DFT results

crystal & functional & total magnetic moment [μB per formula unit] \\
\hline
pyrochlore lutetium titanate & r2SCAN meta-GGA & 0.00 \\